At the DFT (r2SCAN) level, Rb2Sr2TeO6 (C2/m) shows an electric field gradient (EFG) Vzz at rubidium nuclei of -10.6 ×10²¹ V/m², a Rb quadrupolar asymmetry parameter ηQ of 0.22, a magnitude of CQ(Rb) of 34.4 MHz, a highest NQR transition frequency for Rb of 17.3 MHz, an electric field gradient (EFG) Vzz at strontium nuclei of 11.0 ×10²¹ V/m² and a Sr quadrupolar asymmetry parameter ηQ of 0.27.

According to r2SCAN+rVV10, SrLaSe2F (P4/nmm, tetragonal) has an electric field gradient (EFG) Vzz at strontium nuclei of 4.31 ×10²¹ V/m², a Sr quadrupolar asymmetry parameter ηQ of 0.00, a magnitude of CQ(Sr) of 31.8 MHz, a highest NQR transition frequency for Sr of 5.30 MHz, an electric field gradient (EFG) Vzz at lanthanum nuclei of -8.09 ×10²¹ V/m² and a La quadrupolar asymmetry parameter ηQ of 0.00.

At the DFT (r2SCAN) level, YbBeF4 (P21/c, monoclinic) shows an electric field gradient (EFG) Vzz at beryllium nuclei of -0.077 ×10²¹ V/m², a Be quadrupolar asymmetry parameter ηQ of 0.97, a magnitude of CQ(Be) of 0.099 MHz and a highest NQR transition frequency for Be of 0.057 MHz.

At the DFT (r2SCAN) level, CaMg2Cu3 (P63/mmc) shows an electric field gradient (EFG) Vzz at calcium nuclei of -0.43 ×10²¹ V/m², a Ca quadrupolar asymmetry parameter ηQ of 0.00, a magnitude of CQ(Ca) of 0.422 MHz, a highest NQR transition frequency for Ca of 0.091 MHz, an electric field gradient (EFG) Vzz at magnesium nuclei of 1.03 ×10²¹ V/m² and a Mg quadrupolar asymmetry parameter ηQ of 0.00.

At the r2SCAN+rVV10 level, AgBr2Cl (Cm, monoclinic) shows an electric field gradient (EFG) Vzz at silver nuclei of 5.99 ×10²¹ V/m², an Ag quadrupolar asymmetry parameter ηQ of 0.22, an electric field gradient (EFG) Vzz at chlorine nuclei of 12.1 ×10²¹ V/m², a Cl quadrupolar asymmetry parameter ηQ of 0.15, a magnitude of CQ(Cl) of 24.0 MHz and a highest NQR transition frequency for Cl of 12.0 MHz.

At the DFT (r2SCAN) level, monoclinic dicopper tin trisulfide shows an electric field gradient (EFG) Vzz at tin nuclei of -10.5 ×10²¹ V/m² and a Sn quadrupolar asymmetry parameter ηQ of 0.70.

At the DFT (r2SCAN) level, Sc3MnGa5 (Amm2) shows an electric field gradient (EFG) Vzz at manganese nuclei of -1.98 ×10²¹ V/m², a Mn quadrupolar asymmetry parameter ηQ of 0.05, a magnitude of CQ(Mn) of 15.8 MHz and a highest NQR transition frequency for Mn of 4.73 MHz.

According to DFT (r2SCAN), Y2CoNiGe4 (Amm2, orthorhombic) has an electric field gradient (EFG) Vzz at cobalt nuclei of -0.40 ×10²¹ V/m², a Co quadrupolar asymmetry parameter ηQ of 0.78, a magnitude of CQ(Co) of 4.05 MHz, a highest NQR transition frequency for Co of 0.810 MHz, an electric field gradient (EFG) Vzz at nickel nuclei of -1.22 ×10²¹ V/m² and a Ni quadrupolar asymmetry parameter ηQ of 0.13.